{"formula": "MgInGa", "sg": "P-62m", "xc": "DFT (r2SCAN)", "imaginary part of the dielectric constant due to interband transitions at 3 eV": 9.5, "imaginary part of the dielectric constant due to interband transitions at 5 eV": 1.8}
{"formula": "YNi2IrB", "sg": "P4/mmm", "xc": "DFT (r2SCAN)", "imaginary part of the dielectric constant due to interband transitions at 3 eV": 13, "imaginary part of the dielectric constant due to interband transitions at 5 eV": 7.7}
{"formula": "TaNiPt4", "sg": "Cmmm", "xc": "DFT (r2SCAN)", "imaginary part of the dielectric constant due to interband transitions at 0.5 eV": 73, "imaginary part of the dielectric constant due to interband transitions at 0.75 eV": 34, "imaginary part of the dielectric constant due to interband transitions at 1 eV": 26, "imaginary part of the dielectric constant due to interband transitions at 1.25 eV": 30, "imaginary part of the dielectric constant due to interband transitions at 1.5 eV": 40, "imaginary part of the dielectric constant due to interband transitions at 2 eV": 34}
{"formula": "Y2CoNiC", "sg": "P4/mmm", "xc": "DFT (r2SCAN)", "imaginary part of the dielectric constant due to interband transitions at 0.5 eV": 41, "imaginary part of the dielectric constant due to interband transitions at 0.75 eV": 35, "imaginary part of the dielectric constant due to interband transitions at 1 eV": 23, "imaginary part of the dielectric constant due to interband transitions at 1.25 eV": 22, "imaginary part of the dielectric constant due to interband transitions at 1.5 eV": 19, "imaginary part of the dielectric constant due to interband transitions at 2 eV": 14}